crystal	space group	system	functional	remark	result
HoCuAs2	P4/nmm	-	r²SCAN	-	wavelength of the dip in reflectivity 470 nm; minimum reflectance of the dip 37 %
SrCa₂Zn₂In₂	R3̄m, No. 166	-	r²SCAN	-	average Bader volume of Sr 22.2 Å3; average Bader volume of Ca 17.4 Å3; average Bader volume of Zn 28.1 Å3; average Bader volume of In 42.6 Å3
Sb₂Se₂Te	R3m, No. 160	-2.4% strain applied along the [11̄00] axis	HSE06+D3(BJ)	-	calculated electronic band gap 0.41 eV
Ba3Al2N4	Pnna	(011) surface, ending in half a plane of N over half a plane of Al, half a plane of N and Ba	r²SCAN	-	specific surface energy 0.97 J/m^2
Na₃TlPa₂Te₆	C2/m, No. 12	-	HSE	-	calculated min. direct gap 1.44 eV
orthorhombic perovskite GdGaO₃	-	-	r²SCAN	-	magnetization M 0.00 μB/atom
ScRuCu₂	P4/mmm, No. 123	99Ru Mössbauer spectrum	r²SCAN	-	chemical isomer shift of Ru relative to ruthenium metal -0.27 mm/s; Ru quadrupole coupling constant -0.34 mm/s; ruthenium electric field gradient (V_zz) -4.42 ×10²¹ V/m²; EFG asymmetry parameter η at the Ru site 0.00
In15IrTaV15O64	P1	-	HSE	-	calculated electronic band gap 1.93 eV
Ba₄N₂HI	R3̄m, No. 166	-	r²SCAN+SOC	-	energy separation of the spin-split valence bands 0.00 meV; VB spin-splitting coefficient α 0.00 eV Å; conduction-band spin splitting 0.00 meV; conduction-band spin-splitting coefficient α 0.00 eV Å
TlMnF4·H2O	C2/c	-	HSE	-	calculated electronic band gap 3.53 eV
CaV₂O₆	C2/m, No. 12	electron transport	HSE06+SOC	The electrons are so heavy that they may hop rather than move in bands, which the calculation assumes	300 K Seebeck coefficient when doped to 1e+18 carriers per cubic centimeter -817 uV/K; 300 K Seebeck coefficient when doped to 1e+19 carriers per cubic centimeter -619 uV/K; 300 K Seebeck coefficient when doped to 1e+20 carriers per cubic centimeter -421 uV/K; 300 K Seebeck coefficient when doped to 1e+21 carriers per cubic centimeter -231 uV/K
Ca3YGa4	P4/mmm	-	r²SCAN	-	hyperbolic bandwidth 0.00 eV; average interband dielectric loss factor ε″ over the 800–2500 nm band 23
Fe₃PdN	Pm3̄m, No. 221	-	r²SCAN	-	interband imaginary permittivity ε″ at 3 eV 15; interband imaginary permittivity ε″ at 5 eV 9.6
Ca₂InMoO₆	C2/m, No. 12	-	r²SCAN+U	-	splitting between the top valence band and the next same-spin band 1.55 eV
K₂TiTaO₆	Fm3̄m, No. 225	-	GGA-PBEsol	-	N(E) within ~0.2 eV of E_F 0.467 states/eV per atom; polycrystalline shear modulus in the Voigt-Reuss-Hill approximation 106.2 GPa; E_VRH 265.2 GPa; second-order elastic constant C11 369.9 GPa; second-order elastic constant C12 78.97 GPa; second-order elastic constant C44 85.86 GPa
Mg₆La₂Si₃	P31m, No. 157	neutral Si antisite on the Mg site (7-fold site), cell size N_atoms = 66	GGA-PBEsol	-	N(E) within ~0.4 eV of E_F 0.261 states/eV per atom
Na₂Sr₂USe₆	C2/m, No. 12	-	r²SCAN+SOC	-	energy separation of the spin-split valence bands 0.00 meV; VB spin-splitting coefficient α 0.00 eV Å; conduction-band spin splitting 0.00 meV; conduction-band spin-splitting coefficient α 0.00 eV Å
YPtAs	P6₃/mmc, No. 194	-	r²SCAN	-	bulk resistivity at room temperature 44.0 uOhm cm
ordered ZnSe₀.₂₅Te₀.₇₅	P4/mmm, No. 123	-	r²SCAN	-	ΔH_f -0.28 eV per atom
U₂Tc₃Si₅	P4/mnc, No. 128	-	r²SCAN	-	avg. Bader charge (U) 1.45 e; avg. Bader charge (Tc) -0.48 e; avg. Bader charge (Si) -0.29 e
CrSiS₃	R3̄, No. 148	-	r²SCAN+rVV10	-	magnetization M 0.00 μB/atom
C14 ScMn2	P63/mmc	-	MS2	-	magnetization M 0.06 μB/atom
BaCaCdP2	Cmc21	-	r²SCAN+rVV10	-	energy above the hull (EAH) 0.0 meV/atom; E_coh 3.71 eV per atom; volumetric mass density 4.45 g/cm3
Cu2Te2O5Cl2	P-4	-	PBEsol+DMFT	not the ground state	maximum dynamically screened moment of a d shell in the paramagnetic state 0.846 μB; maximum short-time (τ = 0) d-shell moment 0.932 μB
Si₂N₂O	Cmc2₁, No. 36	B atom occupying a Si lattice site next to a B atom occupying a Si lattice site	PBE0	the host may rearrange around B_Si–B_Si(+1)	pairing energy (energy released on pairing) for B_{Si}⁰ + B_{Si}⁺ ⇌ (B_{Si}-B_{Si})⁺ 2.07 eV
I4/m Ti₅Te₄(110) on top of P6₃mc AlN(112̄0)	-	-	r²SCAN+rVV10	-	shortest interatomic distance across the interface 2.10 Å; potential step due to the interface dipole 0.102 eV
CuAl₂Sn₂P₅	C2, No. 5	-	r²SCAN+rVV10	-	ΔH_f -0.35 eV per atom
ZrTiSnC	P3̄m1, No. 164	-	r²SCAN	-	avg. Bader charge (Zr) 1.55 e; avg. Bader charge (Ti) 1.50 e; avg. Bader charge (Sn) -0.91 e; avg. Bader charge (C) -2.14 e
Sc₅Co₄Zn	P4/mmm, No. 123	-	r²SCAN	-	3d-projected local density of states at the Fermi level per eV per scandium atom 0.39; 3d-projected local density of states at the Fermi level per eV per cobalt atom 0.15; 3d-projected local density of states at the Fermi level per eV per zinc atom 0.013
vacancy-ordered double perovskite Cs₂HfBr₆	Fm3̄m, No. 225	-	GGA-PBEsol	-	V/N 34.7 Å³ per atom
Fm3̄m TiN(100) on top of Fm3̄m YN(100)	-	-	r²SCAN+rVV10	-	shortest interatomic distance across the interface 2.42 Å; potential step due to the interface dipole 0.22 eV
BeSnAsP	Cc, No. 9	-	r²SCAN	-	average Bader volume of Be 2.5 Å3; average Bader volume of Sn 22.5 Å3; average Bader volume of As 30.3 Å3; average Bader volume of P 28.8 Å3